Calculated properties

NbVO<sub>4</sub> (space group Cmmm) | PET-OMat-S (machine-learned potential) | volume of the conventional unit cell 139.5 Å³ | number of formula units Z 2
Sc3InS6 (space group R3) | r2SCAN | cell volume (hexagonal axes) 644.1 Å³ | number of formula units Z 3